Simulation summary

Within r2SCAN meta-GGA, Ca1 Ge2 Mn3 [P63/mmc] is found to have a unit cell volume of 223.3 Å³ and a number of atoms in the cell of 12.
Ba3 O7 Ti2 [Fmm2] was studied in r2SCAN meta-GGA, where its volume of the conventional unit cell equals 691.7 Å³ and its number of atoms in the cell equals 48.
Lu2 S7 Si2 [C2/m] was studied in SevenNet-0 (machine-learned potential), where its unit cell volume (Z = 2) equals 533.5 Å³.
Co1 Mn5 N7 Zn1 [Cm] was studied in r2SCAN meta-GGA, where its unit cell volume equals 251.7 Å³ and its number of atoms in the cell equals 28.
Ca1 Pt2 Sc1 Ti1 [I-4m2] was studied in r2SCAN meta-GGA, where its unit cell volume (Z = 2) equals 212.0 Å³ and its volume per atom equals 21.20 Å³.
Within PET-OMat-S (machine-learned potential), LaAlTa2O8 [Imm2] is found to have a unit cell volume of 322.2 Å³, a number of formula units Z of 2 and a volume per atom of 13.43 Å³.
TiSi2N4 [P-3m1] was studied in r2SCAN+rVV10, where its volume of the unit cell (Z = 1) equals 71.26 Å³.
LaAu2Al2 [P4/nmm] was studied in r2SCAN meta-GGA, where its unit cell volume (10 atoms) equals 207.7 Å³.
Mg3 Te7 Zn4 [Cm] was studied in r2SCAN meta-GGA, where its unit cell volume equals 861.1 Å³ and its number of formula units Z equals 2.
ordered WSe1.25S0.75 [Cm] was studied in PET-MAD-S 1.6+D3(BJ) (machine-learned potential), where its unit cell volume equals 474.5 Å³ and its number of atoms in the cell equals 24.
ordered GeS0.2Te0.8 [R-3m] was studied in r2SCAN meta-GGA, where its cell volume V (hexagonal axes) equals 754.2 Å³, its number of atoms in the cell equals 30 and its volume per atom equals 25.14 Å³.
Within r2SCAN meta-GGA, MgGa2GeO6 [R3] is found to have a volume of the conventional unit cell (hexagonal axes) of 289.2 Å³ and a number of atoms in the cell of 30.
Within BLYP, Cs2 F6 K1 Rh1 [Fm-3m] is found to have a cell volume of 806.7 Å³ and a number of atoms in the cell of 40.
Within r2SCAN meta-GGA, Ag1 As2 Ga3 Se2 [P-4m2] is found to have a unit cell volume (8 atoms) of 190.8 Å³.
Within r2SCAN+D3(BJ), Be1 Na2 P2 Pb1 [P3m1] is found to have a unit cell volume of 127.9 Å³ and a number of formula units Z of 1.
Within LAK, N6 Ta5 Ti1 [Imm2] is found to have a cell volume (Z = 2) of 277.2 Å³ and a volume per atom of 11.55 Å³.
Within r2SCAN+D3(BJ), Ca1 Mg1 P2 Sr1 [Cmc21] is found to have a unit cell volume (20 atoms) of 487.3 Å³.
Within PET-OMat-S (machine-learned potential), AgGaO2 [I-42d] is found to have a conventional cell volume of 225.7 Å³ and a number of formula units Z of 4.
Within r2SCAN+rVV10, Al2 Se4 Sn1 [Cccm] is found to have a conventional cell volume (28 atoms) of 710.9 Å³.
Within r2SCAN meta-GGA, Ag4 Ca1 Pd1 [F-43m] is found to have a unit cell volume (24 atoms) of 460.9 Å³ and a volume per atom of 19.20 Å³.
Within r2SCAN meta-GGA, C1 Os1 Tc2 [P63/mmc] is found to have a unit-cell volume of 95.52 Å³ and a number of formula units Z of 2.
Ba2 Cu1 O8 P2 [C2/m] was studied in SevenNet-0 (machine-learned potential) (remark: not the ground state), where its unit cell volume (Z = 2) equals 433.2 Å³.
Within GGA-PBEsol, Mn [Fm-3m] is found to have a conventional cell volume (4 atoms) of 41.43 Å³ and a volume per atom of 10.36 Å³.
Within GGA-PBE, MoIrSi [Pnma] is found to have a unit cell volume of 172.1 Å³ and a number of formula units Z of 4.
Within r2SCAN meta-GGA, Pt8Al [I4/mmm] is found to have a unit-cell volume of 271.2 Å³ and a number of atoms in the cell of 18.
Within LAK, Mn1 Se1 [I-4m2] is found to have a cell volume (Z = 2) of 105.0 Å³.
Within CHGNet 0.3.0+D3(BJ) (machine-learned potential), seifertite (SiO2) [Pbcn] is found to have a unit cell volume (12 atoms) of 92.57 Å³.
Al1 Cu1 Te2 [I-42d] was studied in OFR2, where its conventional cell volume equals 428.6 Å³ and its number of formula units Z equals 4.
As1 La1 Pt2 [I-42d] was studied in HSE06 hybrid DFT, where its unit cell volume equals 394.1 Å³ and its number of formula units Z equals 4.
Within r2SCAN meta-GGA, Mn2 Rh3 Sb1 [P-3m1] is found to have a unit cell volume of 91.11 Å³ and a number of formula units Z of 1.
Within LAK, Na2H8AsPO10 [Pm] is found to have a cell volume (Z = 1) of 214.1 Å³.
Rh2 Ru1 Ta1 [P4/mmm] was studied in r2SCAN meta-GGA, where its conventional cell volume (Z = 1) equals 57.75 Å³.